DFT results

According to r2SCAN, Zr8Ga4CN3 (P-3m1) has a ΔE$_{hull}$ of 75 meV per atom, an atomization energy per atom of 6.09 eV/atom, a density of states at the Fermi energy of 0.33 per eV per atom, a bare linear specific-heat coefficient γ$_b$ of 12.3 mJ/(mol K²) and a crystallographic density D$_x$ of 6.76 g/cm3. At the PBEsol+DMFT level, tetragonal Ti$_2$Si (P4/nmm, no. 129) shows a Sommerfeld parameter γ of 7.902 mJ/(mol K²). According to PBEsol, Ga2Al3As5 (C2) has a lowest Γ-point phonon frequency excluding acoustic modes (imaginary reported as negative) of 90.72 cm-1, an α$_V$/3 (300 K) of 4.575 ppm/°C, an overall Grueneisen parameter (T = 300 K) of 0.597, a constant-pressure heat capacity at 300 K of 226.0 J/(mol K) and an entropy at 298.15 K of 298.0 J/(mol K). According to r2SCAN, LaRh2Ge2 (P4/nmm) has a ΔE$_{hull}$ of 21 meV per atom, an atomization energy per atom of 5.46 eV/atom, a density of states at the Fermi energy of 0.57 per eV per atom, a bare linear specific-heat coefficient γ$_b$ of 6.75 mJ/(mol K²) and a crystallographic density D$_x$ of 8.75 g/cm3. According to r2SCAN+rVV10, CuPt-ordered InSb$_{0.5}$As$_{0.5}$ has a ΔE$_{hull}$ of 27 meV per atom, an atomization energy per atom of 3.04 eV/atom, a density of states at the Fermi energy of 0.011 per eV per atom, a bare linear specific-heat coefficient γ$_b$ of 0.06 mJ/(mol K²), a crystallographic density D$_x$ of 5.64 g/cm3 and a SOC-corrected formation energy of -0.255 eV/atom. At the PBEsol+DMFT level, monoclinic HfNiSi$_3$ (P2/m, no. 10) (-0.8% equibiaxial strain in (100)) shows a Sommerfeld parameter γ of 2.240 mJ/(mol K²). At the r2SCAN level, La8Ag2Sn (C2/m) shows a ΔE$_{hull}$ of 30 meV per atom, an atomization energy per atom of 3.95 eV/atom, a density of states at the Fermi energy of 1.02 per eV per atom, a bare linear specific-heat coefficient γ$_b$ of 26.5 mJ/(mol K²), a crystallographic density D$_x$ of 6.79 g/cm3 and a SOC-corrected formation energy of -0.271 eV/atom. At the r2SCAN level, cubic Ca$_2$AgAu (Fm$\bar{3}$m, no. 225) shows a lowest Γ-point phonon frequency excluding acoustic modes (imaginary reported as negative) of 53.07 cm-1, an α$_V$/3 (300 K) of 22.15 ppm/°C, an overall Grueneisen parameter (T = 300 K) of 1.884, a constant-pressure heat capacity at 300 K of 102.60 J/(mol K) and an entropy at 298.15 K of 186.12 J/(mol K). According to r2SCAN, tetragonal Ba$_8$SrIn$_4$N (I4/m, no. 87) has a ΔE$_{hull}$ of 24 meV per atom, an atomization energy per atom of 2.80 eV/atom, a density of states at the Fermi energy of 0.66 per eV per atom, a bare linear specific-heat coefficient γ$_b$ of 22.0 mJ/(mol K²) and a crystallographic density D$_x$ of 4.76 g/cm3. At the r2SCAN+U level, orthorhombic W$_3$O$_7$F (Cmmm, no. 65) shows a ΔE$_{hull}$ of 11 meV per atom, a density of states at the Fermi energy of 0.11 per eV per atom, a bare linear specific-heat coefficient γ$_b$ of 2.9 mJ/(mol K²), a crystallographic density D$_x$ of 8.79 g/cm3 and a total DOS at the Fermi energy calculated with SOC of 0.11 per eV per atom. According to PBEsol+DMFT, the (001) surface of ZrMoSi (Pnma) (4.1 Å film) has a Sommerfeld parameter γ of 8.814 mJ/(mol K²). At the r2SCAN level, orthorhombic CaLaIr$_2$Al (Imm2, no. 44) shows a ΔE$_{hull}$ of 0.0 meV per atom, an atomization energy per atom of 5.56 eV/atom, a density of states at the Fermi energy of 0.54 per eV per atom, a bare linear specific-heat coefficient γ$_b$ of 6.30 mJ/(mol K²), a crystallographic density D$_x$ of 9.18 g/cm3 and a SOC-corrected formation energy of -0.775 eV/atom. At the PBEsol+DMFT level, orthorhombic Nb$_3$Ag$_2$ (Fmmm, no. 69) shows a Sommerfeld parameter γ of 9.605 mJ/(mol K²). At the r2SCAN level, tetragonal LaNi$_2$GeAs (P4/nmm, no. 129) shows a ΔE$_{hull}$ of 37 meV per atom, an atomization energy per atom of 4.85 eV/atom, a density of states at the Fermi energy of 0.48 per eV per atom, a bare linear specific-heat coefficient γ$_b$ of 5.60 mJ/(mol K²) and a crystallographic density D$_x$ of 7.94 g/cm3. According to r2SCAN+rVV10, non-crystalline Si$_{28.8}$B$_{9.1}$O$_{43.4}$N$_{18.6}$ (remark: a learned potential made the glass) has a vibrational entropy (300 K) of 1.47 k_B per atom and a phonon zero-point energy of 113 meV per atom. At the r2SCAN level, cubic AgZn$_4$In (F$\bar{4}$3m, no. 216) shows a ΔE$_{hull}$ of 79 meV per atom, an atomization energy per atom of 1.81 eV/atom, a density of states at the Fermi energy of 0.22 per eV per atom, a bare linear specific-heat coefficient γ$_b$ of 3.12 mJ/(mol K²) and a crystallographic density D$_x$ of 8.16 g/cm3. According to r2SCAN+rVV10, non-crystalline SiC$_{6.5}$N$_{0.833}$ (2.851 g/cc) (remark: a learned potential made the glass; the alloy has partly unmixed) has a vibrational entropy (300 K) of 0.750 k_B per atom and a phonon zero-point energy of 151 meV per atom. According to r2SCAN+rVV10, tetragonal Mg$_2$CdZnSe$_4$ (I$\bar{4}$2m, no. 121) has a phonon entropy at 50 K of 42.4 J/(mol K), a phonon entropy at 100 K of 108.8 J/(mol K), a phonon entropy at 200 K of 214.4 J/(mol K), a phonon entropy at 298 K of 286.4 J/(mol K), a phonon entropy at 600 K of 420.8 J/(mol K) and a phonon entropy at 1000 K of 521.6 J/(mol K). At the r2SCAN level, orthorhombic MnAl$_5$ (Pmma, no. 51) shows a ΔE$_{hull}$ of 86 meV per atom, an atomization energy per atom of 3.60 eV/atom, a density of states at the Fermi energy of 0.37 per eV per atom, a bare linear specific-heat coefficient γ$_b$ of 5.16 mJ/(mol K²) and a crystallographic density D$_x$ of 3.43 g/cm3. At the r2SCAN level, orthorhombic Pd$_3$B (Pnma, no. 62) shows a phonon entropy at 50 K of 11.6 J/(mol K), a phonon entropy at 100 K of 40.4 J/(mol K), a phonon entropy at 200 K of 88.4 J/(mol K), a phonon entropy at 298 K of 122.8 J/(mol K), a phonon entropy at 600 K of 188.4 J/(mol K) and a phonon entropy at 1000 K of 238.4 J/(mol K). At the r2SCAN level, orthorhombic Pt$_5$Sn (Cmmm, no. 65) shows a ΔE$_{hull}$ of 27 meV per atom, an atomization energy per atom of 5.51 eV/atom, a density of states at the Fermi energy of 0.82 per eV per atom, a bare linear specific-heat coefficient γ$_b$ of 11.58 mJ/(mol K²), a crystallographic density D$_x$ of 18.99 g/cm3 and a SOC-corrected formation energy of -0.208 eV/atom. At the r2SCAN level, monoclinic Y$_3$ScAs$_4$ (P2/c, no. 13) shows a ΔE$_{hull}$ of 19 meV per atom, an atomization energy per atom of 5.22 eV/atom, a density of states at the Fermi energy of 0.08 per eV per atom, a bare linear specific-heat coefficient γ$_b$ of 1.52 mJ/(mol K²) and a crystallographic density D$_x$ of 5.36 g/cm3. At the r2SCAN level, orthorhombic RhSbS (Pca2$_1$, no. 29) shows a phonon entropy at 50 K of 4.8 J/(mol K), a phonon entropy at 100 K of 21.9 J/(mol K), a phonon entropy at 200 K of 56.7 J/(mol K), a phonon entropy at 298 K of 82.5 J/(mol K), a phonon entropy at 600 K of 132.0 J/(mol K) and a phonon entropy at 1000 K of 169.5 J/(mol K). At the r2SCAN level, perite PbBiO$_2$Cl shows a phonon entropy at 50 K of 26.5 J/(mol K), a phonon entropy at 100 K of 67.0 J/(mol K), a phonon entropy at 200 K of 126.5 J/(mol K), a phonon entropy at 298 K of 169.0 J/(mol K), a phonon entropy at 600 K of 250.5 J/(mol K) and a phonon entropy at 1000 K of 313.0 J/(mol K).